Computed values

Task: estimate the r2SCAN+D3(BJ)-ATM result for the (100) surface of BaMgBiF [P4/nmm] (7.0 Å film).
Answer: conduction band minimum below the vacuum level 2.56 eV

Q: What does HSE06 with independent particles give for HfZrO₂S₂ [P4mm] (wavelength: 193)?
A: The α at 193 nm based on the HSE06 electronic structure is 132.66 per μm and the independent-particle optical dielectric constant from the HSE06 band structure is 7.71.

Task: estimate the PET-MAD-S 1.6 (machine-learned potential) result for W₂Ru₄IrPt [C2] (C2 ordered phase).
Answer: bulk modulus 271 GPa

Q: What does HSE06 + spin-orbit coupling give for n-type carriers in cubic Ag₃PO₄?
A: The 300 K Seebeck coefficient when doped to 1e+18 carriers per cubic centimeter is -382 uV/K, the 300 K Seebeck coefficient when doped to 1e+19 carriers per cubic centimeter is -193 uV/K and the 300 K Seebeck coefficient when doped to 1e+20 carriers per cubic centimeter is -59 uV/K.

Task: estimate the r2SCAN+rVV10 result for Ag₂CdSiTe₂Se₂ [C2].
Answer: modulus of elasticity in shear 13.7 GPa, Young's modulus E 37.4 GPa, Poisson's ratio ν 0.36, ρ_calc 5.73 g/cc, bulk modulus B 45.0 GPa and elastic anisotropy (universal index) 0.77

Task: estimate the r2SCAN+rVV10 result for La₂SeS [P4/mmm].
Answer: intensity reflection coefficient at 450 nm 23 %, intensity reflection coefficient at 550 nm 20 %, intensity reflection coefficient at 633 nm 52 % and intensity reflection coefficient at 650 nm 59 %

Q: What does DFT (r2SCAN) give for NdPO4 [P21/c] (at 300 K)?
A: The cubic force at classical thermal amplitudes (% of harmonic) is 13, the 100 × τ_4ph⁻¹/τ_total⁻¹ for heat-carrying modes is 7 and the coherence contribution to lattice thermal conductivity in percent is 8.

Task: estimate the r2SCAN+rVV10 result for Y₄Sb₃As [Cmmm] (remark: metallic, and in good metals electrons carry most of the heat).
Answer: Pugh ratio (K/G) 1.56, longitudinal acoustic velocity 4.69 km/s, shear wave velocity 2.76 km/s, mean sound speed 3.05 km/s, Debye temperature (ΘD) 299 K and κ_min 0.61 W/m·K

Q: What does DFT (r2SCAN) give for Ti3MnPd2Al3 [P-62m]?
A: The 3d orbital population per Ti atom (occupied states) is 2.9, the EF-referenced center of mass of the occupied Ti 3d partial DOS is -1.97 eV, the 3d orbital population per Mn atom (occupied states) is 6.0, the EF-referenced center of mass of the occupied Mn 3d partial DOS is -1.91 eV, the 4d orbital population per Pd atom (occupied states) is 9.3 and the EF-referenced center of mass of the occupied Pd 4d partial DOS is -4.10 eV.

Q: What does r2SCAN with HSE06 band edges give for substitutional vanadium on the zinc site in CdZnGe₂P₄ [I4̄] (remark: further charges may be stable)?
A: The (+/0) defect level above the top of the valence band is 0.89 eV, the (+/0) defect level below the bottom of the conduction band is 0.96 eV, the (0/-) defect level above the top of the valence band is 1.74 eV and the (0/-) defect level below the bottom of the conduction band is 0.11 eV.

Q: What does r2SCAN+rVV10 give for InGa₂Te₄ [P4̄2m]?
A: The intensity reflection coefficient at 450 nm is 35 %, the intensity reflection coefficient at 550 nm is 31 %, the intensity reflection coefficient at 633 nm is 27 % and the intensity reflection coefficient at 650 nm is 26 %.

Q: What does DFT (r2SCAN) give for Au2AgSn [Pmmn]?
A: The ρλ figure of merit along the worst transport axis is 15.7 ×10⁻¹⁶ Ω m².

Task: estimate the DFT (r2SCAN) result for GeRu₂O₆ [P2₁/c].
Answer: maximum local moment m_max 0.90 Bohr magnetons, saturation magnetization 0.00 T and E(lowest non-FM order) − E(FM) -114 meV per magnetic atom

Task: estimate the SCAN result for Si₂C₃ [Imm2].
Answer: DOS within ~0.2 eV of EF 0.124 states/eV per atom

Q: What does DFT (r2SCAN) give for FeTe₂(100) surface [Pa3̄] (outermost layer Te, subsurface Fe)?
A: The Fe magnetic moment (topmost sites, within atomic spheres) is 3.18 Bohr magnetons.

Q: What does DFT (r2SCAN) give for TiRu₃O₈ [Immm]?
A: The elastic compliance S11 at 0 K is 4.32 1/TPa, the elastic compliance S22 at 0 K is 2.73 1/TPa, the elastic compliance S33 at 0 K is 2.42 1/TPa, the elastic compliance S12 at 0 K is -1.65 1/TPa, the elastic compliance S13 at 0 K is -1.49 1/TPa and the elastic compliance S23 at 0 K is 0.44 1/TPa.